[PBEsol] Pd₂Ni₂Ba₂Sb₃ (I4̄m2): volume of the unit cell = 424.7 Å³, number of atoms in the cell = 18
[r2SCAN+SOC] Zr4AuGe (I422): conventional cell volume = 247.5 Å³, number of atoms in the cell = 12
[r²SCAN] Ga₉Ag₂Ca₃ (Immm): conventional cell volume (28 atoms) = 538.7 Å³
[HSE06] NiTlTe (C2/m): volume of the conventional unit cell = 309.2 Å³, number of atoms in the cell = 12, volume per atom = 25.77 Å³
[PBE] kappa-phase CoMo₄Hf₉: volume of the unit cell = 548.2 Å³, number of formula units Z = 2
[PBEsol] TlZnInI2Br4 (C2): unit cell volume (18 atoms) = 614.3 Å³, volume per atom = 34.13 Å³
[r2SCAN+rVV10] Pd₂NpSb (P2₁/m): cell volume V (Z = 2) = 162.6 Å³
[PET-MAD-S 1.6 (machine-learned potential)] AlMoTi₄ (P4/mmm): unit-cell volume = 99.37 Å³, number of atoms in the cell = 6
[SevenNet-l3i5 (machine-learned potential)] rock-salt lead monotelluride: unit-cell volume (8 atoms) = 283.3 Å³
[PBEsol] CoCu₈ (I4/mmm): unit cell volume = 203.1 Å³, number of atoms in the cell = 18
[LDA] Si₇C₄Ge₃ (Imm2): volume of the unit cell = 376.9 Å³, number of formula units Z = 2
[r2SCAN+rVV10] Sn₁₆In₃₁MnSe₁₆ (P2): cell volume V = 2065 Å³, number of formula units Z = 1, volume per atom = 32.27 Å³